First-principles data

orthorhombic ordered Cd0.25Zn0.75O in No. 31, O vacancy, position 2a, x/a = 0, y/b = 0.8, z/c = 0.13; HSE06 hybrid DFT (remark: further charges may be stable); transition level (0/2+) above E_v 1.40 eV; transition level (0/2+) below E_c 0.58 eV
Pt2Sn5 in R-3m; r2SCAN meta-GGA; optical dielectric constant (real part, 633 nm) -5.7; imaginary dielectric function ε_2(633 nm) 34
HfS2(0001) (P-3m1) on top of AlNbO4(001) (C2/m); r2SCAN+rVV10; ideal work of separation (W_sep) 0.31 J m⁻²; shortest nearest-neighbor distance across the interface 3.08 Å; interface dipole potential -0.13 eV
rhombohedral RbCdN3O6 in No. 146; r2SCAN meta-GGA; occupation n_2p per O atom 4.5; centroid of the occupied O 2p PDOS (E_VBM = 0) -4.28 eV
monoclinic Sc2YLaS4 in No. 10; r2SCAN meta-GGA; daylight transmittance of a 10 nm film 76 %; hyperbolic bandwidth 0.00 eV; absorptive part ε_2 of the interband dielectric function averaged from 800 to 2500 nm 6.7
Y3Mg3RhCuGa in P-6; r2SCAN meta-GGA; product of resistivity and electron mean free path along the least favourable axis 26.9 ×10⁻¹⁶ Ω m²
monoclinic ordered GaTe0.25Se0.75 in No. 8, uniaxially strained by +2.4% along [010]; r2SCAN+D3(BJ); a-axis lattice constant 13.19 Å; b lattice parameter 7.851 Å; lattice constant c 9.168 Å; ρ 5.049 g/cm³; avg. NN distance r_NN 2.469 Å; d_min(Te–first shell) 2.622 Å
monoclinic MoIrO6 in No. 14; r2SCAN meta-GGA; Bader volume averaged over Ir sites 10.3 Å³; Bader volume averaged over Mo sites 8.6 Å³; Bader volume averaged over O sites 13.6 Å³
cubic BeZn3Se4 in No. 215, Ni at the Zn position; r2SCAN with HSE06 band edges; spectral width of the emission at room temperature (h⁺ capture, initial q = -1) 0.28 eV
GaN, complex of B at the Ga position and a native Ga interstitial; HSE06 hybrid DFT (remark: B_Ga–Ga_i(+3) has rearranged away from the named sites); μ_spin(q = +3) 0 μ_B
trigonal Mg2CaN2 in No. 164, negative charge carriers (e⁻); HSE06 + spin-orbit coupling; 600 K Seebeck coefficient when doped to 1e+18 carriers per cubic centimeter -409 μV/K; 600 K Seebeck coefficient when doped to 1e+19 carriers per cubic centimeter -220 μV/K; 600 K Seebeck coefficient when doped to 1e+20 carriers per cubic centimeter -110 μV/K
triclinic Mn11Cu7O24 in No. 1; r2SCAN+U+rVV10; B_0 167 GPa
orthorhombic AlZnSr2 in No. 38; r2SCAN meta-GGA; elastic stiffness constant C11 81.3 GPa; elastic stiffness constant C12 7.1 GPa; elastic stiffness constant C13 11.7 GPa; elastic stiffness constant C22 51.1 GPa; elastic stiffness constant C23 24.4 GPa; elastic stiffness constant C33 43.3 GPa
orthorhombic Ba2GeTe4 in No. 40; r2SCAN+rVV10 and r2SCAN (remark: signs depend on the cell's orientation); piezoelectric constant e15 -0.51 C/m2; piezoelectric constant e24 0.21 C/m2; piezoelectric constant e31 -0.47 C/m2; piezoelectric constant e32 0.06 C/m2; piezoelectric constant e33 0.27 C/m2
monoclinic Cr2MnSe4 in No. 12; r2SCAN and PBEsol+U; static dielectric constant 19
LaCu2P2 in I4/mmm, (100) surface, 3.9 Å film; MVS; work function φ 3.8 eV
Cu2ZnTiS4 in I-42m; r2SCAN shifted to the HSE06 gap; zero-frequency electronic refractive index 2.91; high-frequency dielectric constant ε_∞ 8.48; real part of the complex refractive index at 589 nm 3.62; birefringence in the long-wavelength limit 0.176; 589 nm birefringence 0.487; threshold energy for direct absorption of 1 per micrometer 1.92 eV
amorphous Sn48Zn37Ge15 oxide; r2SCAN+rVV10 (remark: a learned potential made the glass); mass density 6.087 g/cm³; elastic modulus (E) 111.288 GPa; average coordination number of the cations 5.150; average bond length d_avg 2.011 Å; formation energy -1.703 eV/atom
GdPd2In in Fm-3m, +2% biaxial strain in the (001) plane; r2SCAN meta-GGA; softest optical mode frequency at q = 0 (negative if unstable) 63.13 cm^-1
ScZrGe in P-62m; r2SCAN meta-GGA (remark: With all its spins parallel, the crystal lies 23 meV per spin above this order in r2SCAN, which is far more than in the model. So its spins don't follow the model, and none of these values can be relied on); Θ_CW 232 K
amorphous aluminum zirconium oxide (Zr/(Al+Zr) = 0.39); r2SCAN with HSE06's shift (remark: a learned potential made the glass); calculated Tauc optical gap 5.43 eV; RI at 633 nm 1.913
monoclinic TiSe3 in No. 11; HSE06 hybrid DFT; calculated single-layer band gap 0.66 eV
TiSi(001)/Si(111) contact with Te dopant atoms on interfacial Si sites, 1.95 × 10¹⁴ atoms per square centimeter; r2SCAN meta-GGA (remark: the contact is strongly strained; a lone dopant may differ; an idealized interface; this method failed its lab check); energy with respect to the main interfacial site when replacing Si in the silicon interior 1.37 eV; energy at the substitutional site in the sixth Si atomic layer relative to the main interface site 1.32 eV; ΔE (substituting for Si in Si atomic layer 3, relative to the main interface site) 0.95 eV; total energy with the impurity replacing Si in the first atomic layer of Si minus that with it at the main interface site 0.08 eV; energy of the Si-site substitutional defect in the first atomic layer on the TiSi side, relative to the primary interface site 0.00 eV; E_rel (Si site, TiSi atomic layer 2, main interface site = 0) 0.65 eV
monoclinic Na2Sb4O7 in No. 15; r2SCAN meta-GGA; high-frequency dielectric constant ε_∞ 3.72; ionic dielectric constant 11.1; optical refractive index 1.93; optical birefringence 0.172; below-gap reflectance 0.101; electronic polarizability volume 27.1 Å³ per formula unit